Computed values

According to DD-RSH-CAM, a substitutional tin impurity at the bismuth site (Sn(Bi)) in triclinic Bi1 O6 V1 Zn2 (P-1) (remark: further charges may be stable) has a transition level above valence band (+1/-1) of 3.12 eV and a transition level below conduction band (+1/-1) of 2.06 eV.

At the r2SCAN with HSE06 band edges level, a substitutional yttrium impurity at the strontium site (Y(Sr)) in tetragonal F4 La2 S2 Sr1 (I4/mmm) (remark: further charges may be stable) shows a transition level above valence band (+1/0) of 2.70 eV and a transition level below conduction band (+1/0) of 0.04 eV.

At the hybrid DFT (HSE06) level, antisite lithium on the niobium sublattice (Li(Nb)) in monoclinic Li3 Nb1 O4 (P2/c) (remark: further charges may be stable) shows a transition level above valence band (+2/0) of 1.08 eV, a transition level below conduction band (+2/0) of 4.40 eV, a transition level above valence band (0/-1) of 1.88 eV, a transition level below conduction band (0/-1) of 3.60 eV, a transition level above valence band (-1/-2) of 2.26 eV and a transition level below conduction band (-1/-2) of 3.22 eV.

According to r2SCAN+rVV10 with HSE06 band edges, O on P's site in Sr5P8 (C2/m) (site 4i at 0.29 0 0.74) has a transition level above valence band (+1/-1) of 1.20 eV and a transition level below conduction band (+1/-1) of 0.67 eV.

At the r2SCAN with HSE06 band edges level, a missing nitrogen atom (V(N)) in monoclinic Be1 Li1 N1 (P21/c) shows a transition level above valence band (+3/+2) of 0.22 eV, a transition level below conduction band (+3/+2) of 3.68 eV, a transition level above valence band (+2/+1) of 0.93 eV, a transition level below conduction band (+2/+1) of 2.97 eV, a transition level above valence band (+1/0) of 3.20 eV and a transition level below conduction band (+1/0) of 0.70 eV.

At the hybrid DFT (HSE06) level, a substitutional aluminum impurity at the titanium site (Al(Ti)) in monoclinic Ba2 F2 O9 Ti4 (C2/m) (Wyck. 4i, x/a = 0.17, y/b = 0, z/c = 0.23) shows a transition level above valence band (0/-1) of 1.10 eV and a transition level below conduction band (0/-1) of 3.01 eV.

At the r2SCAN+rVV10 with HSE06 band edges level, antisite sulfur on the bismuth sublattice (S(Bi)) in orthorhombic Bi2 S1 Se2 (Pnma) (Wyckoff 4c, x = 0.01, y = 0.25, z = 0.17) shows a transition level above valence band (+1/-1) of 0.54 eV and a transition level below conduction band (+1/-1) of 1.00 eV.

According to r2SCAN with HSE06 band edges, interstitial H in GaVO4 (Cmcm) has a transition level above valence band (+1/0) of 3.30 eV and a transition level below conduction band (+1/0) of 1.46 eV.

At the r2SCAN with HSE06 band edges level, a missing fluorine atom (V(F)) in monoclinic F1 O4 Sb3 (P21/c) shows a transition level above valence band (+1/0) of 2.65 eV, a transition level below conduction band (+1/0) of 1.34 eV, a transition level above valence band (0/-1) of 2.70 eV and a transition level below conduction band (0/-1) of 1.29 eV.

According to hybrid DFT (HSE06), Cl on O's site in Sr2In2O5 (C2/m) (site 2a at 0 0 0) has a transition level above valence band (+1/0) of 3.01 eV and a transition level below conduction band (+1/0) of 0.02 eV.

At the hybrid DFT (HSE06) level, a missing barium atom (V(Ba)) in trigonal As4 Ba1 Mg5 (P-3m1) shows a transition level above valence band (0/-1) of 0.01 eV, a transition level below conduction band (0/-1) of 1.37 eV, a transition level above valence band (-1/-2) of 0.04 eV and a transition level below conduction band (-1/-2) of 1.34 eV.

At the DD-RSH-CAM level, N on S's site in CuPdSbS3 (P212121) (site 4a at 0.22 0.13 0.91) shows a transition level above valence band (0/-1) of 0.03 eV and a transition level below conduction band (0/-1) of 1.40 eV.

According to PBE0, a vacancy of O next to a vacancy of O in InGaZnO4 (P2/m) (an ordered alloy) (remark: v_O–v_O(+4) may not be converged) has a transition level above valence band (+4/+2) of 2.21 eV.

According to hybrid DFT (HSE06), a vacancy–beryllium defect pair (V(B)–Be(B)) in hexagonal BN (remark: Be_B–v_B(0) can rearrange into a lower defect; Be_B–v_B(0) has rearranged away from the named sites; Be_B–v_B can rearrange into a lower defect) has a transition level above valence band (0/-1) of 1.84 eV and a transition level below conduction band (0/-1) of 3.71 eV.

According to hybrid DFT (HSE06), a substitutional aluminum impurity at the zirconium site (Al(Zr)) in cubic ZrOS (remark: further charges may be stable) has a transition level above valence band (0/-1) of 0.55 eV and a transition level below conduction band (0/-1) of 2.99 eV.

According to r2SCAN with HSE06 band edges, antisite In on the Pr sublattice in PrInO3 perovskite (remark: further charges may be stable; 4f levels left out) has a transition level above valence band (+1/0) of 0.43 eV, a transition level below conduction band (+1/0) of 3.78 eV, a transition level above valence band (0/-2) of 3.61 eV and a transition level below conduction band (0/-2) of 0.59 eV.

At the DD-RSH-CAM level, antisite hafnium on the silicon sublattice (Hf(Si)) in zircon-type HfSiO4 shows a transition level above valence band (0/-2) of 7.76 eV, a transition level below conduction band (0/-2) of 1.19 eV, a transition level above valence band (-2/-4) of 8.32 eV and a transition level below conduction band (-2/-4) of 0.63 eV.

At the DD-RSH-CAM level, antisite selenium on the molybdenum sublattice (Se(Mo)) in hexagonal Mo1 S1 Se1 (P-6m2) (on the 1a site, fractional coordinates 0, 0, 0) (remark: further charges may be stable) shows a transition level above valence band (0/-1) of 0.67 eV and a transition level below conduction band (0/-1) of 0.34 eV.

At the hybrid DFT (HSE06) level, a substitutional nitrogen impurity at the selenium site (N(Se)) in 2H ε-GaSe (Wyckoff 2i, x = 2/3, y = 1/3, z = 0.15) shows a transition level above valence band (0/-1) of 0.20 eV and a transition level below conduction band (0/-1) of 1.64 eV.

According to hybrid DFT (HSE06), a missing aluminum atom (V(Al)) in cubic Al1 Ga3 N4 (P-43m) has a transition level above valence band (-2/-3) of 2.73 eV and a transition level below conduction band (-2/-3) of 0.90 eV.

According to hybrid DFT (HSE06), interstitial As in beta-Si3N4 (P63/m) (remark: further charges may be stable) has a transition level above valence band (+3/+2) of 0.02 eV, a transition level below conduction band (+3/+2) of 5.75 eV, a transition level above valence band (+2/+1) of 1.68 eV, a transition level below conduction band (+2/+1) of 4.08 eV, a transition level above valence band (+1/0) of 2.75 eV and a transition level below conduction band (+1/0) of 3.02 eV.

At the r2SCAN+rVV10 with HSE06 band edges level, Er on Hg's site in Cu2HgGeTe2Se2 (C2) (remark: 4f levels left out) shows a transition level above valence band (+1/0) of 0.42 eV and a transition level below conduction band (+1/0) of 0.00 eV.

At the r2SCAN+rVV10 with HSE06 band edges level, a substitutional chromium impurity at the magnesium site (Cr(Mg)) in rhombohedral Cd4 Mg1 Te5 (R3m) shows a transition level above valence band (+1/0) of 0.34 eV, a transition level below conduction band (+1/0) of 1.44 eV, a transition level above valence band (0/-1) of 1.33 eV and a transition level below conduction band (0/-1) of 0.45 eV.

According to hybrid DFT (HSE06), a native tellurium interstitial (Te(i)) in tetragonal Cs1 Na1 Te1 (P4/nmm) (remark: further charges may be stable) has a transition level above valence band (0/-2) of 2.35 eV and a transition level below conduction band (0/-2) of 0.54 eV.

At the r2SCAN+rVV10 with HSE06 band edges level, a substitutional fluorine impurity at the tellurium site (F(Te)) in tetragonal Ag1 Ga1 Mg2 Te4 (I-42m) (remark: further charges may be stable) shows a transition level above valence band (+1/-1) of 1.18 eV and a transition level below conduction band (+1/-1) of 0.99 eV.

At the hybrid DFT (HSE06) level, a missing zinc atom (V(Zn)) in monoclinic As2 Mg1 O8 Zn2 (P21/c) (remark: further charges may be stable) shows a transition level above valence band (+2/+1) of 0.95 eV, a transition level below conduction band (+2/+1) of 3.94 eV, a transition level above valence band (+1/0) of 1.07 eV, a transition level below conduction band (+1/0) of 3.82 eV, a transition level above valence band (0/-2) of 1.89 eV and a transition level below conduction band (0/-2) of 3.00 eV.

According to r2SCAN with HSE06 band edges, a native gallium interstitial (Ga(i)) in monoclinic Cr2 Ga1 O8 Rb1 (C2/m) has a transition level above valence band (+3/+2) of 0.87 eV, a transition level below conduction band (+3/+2) of 2.89 eV, a transition level above valence band (+2/+1) of 2.56 eV, a transition level below conduction band (+2/+1) of 1.20 eV, a transition level above valence band (+1/0) of 2.63 eV and a transition level below conduction band (+1/0) of 1.13 eV.

At the DD-RSH-CAM level, an interstitial hydrogen atom (H(i)) in trigonal Bi1 Si1 Te3 (P-31m) shows a transition level above valence band (+1/-1) of 0.40 eV and a transition level below conduction band (+1/-1) of 0.74 eV.

At the r2SCAN with HSE06 band edges level, antisite arsenic on the selenium sublattice (As(Se)) in rhombohedral Al4 As4 Cd1 Se1 (R3m) (remark: further charges may be stable) shows a transition level above valence band (0/-1) of 0.72 eV and a transition level below conduction band (0/-1) of 1.52 eV.

According to hybrid DFT (HSE06), Be on Y's site in cubic Y2O3 (Ia-3) (site 8a at 0 0 0) has a transition level above valence band (+3/+2) of 0.98 eV, a transition level below conduction band (+3/+2) of 4.68 eV, a transition level above valence band (0/-1) of 1.18 eV and a transition level below conduction band (0/-1) of 4.48 eV.

At the r2SCAN with HSE06 band edges level, Pb on Bi's site in Bi2Al4O9 (Pbam) shows a transition level above valence band (0/-1) of 1.27 eV and a transition level below conduction band (0/-1) of 2.83 eV.

According to r2SCAN with HSE06 band edges, a missing tin atom (V(Sn)) in tetragonal Be2 Ge1 P4 Sn1 (I-4) has a transition level above valence band (+1/0) of 0.49 eV and a transition level below conduction band (+1/0) of 1.14 eV.